DFT results

1. Nb2O8TiV (Pmmm): PBEsol conventional cell volume (12 atoms) 131.3 Å³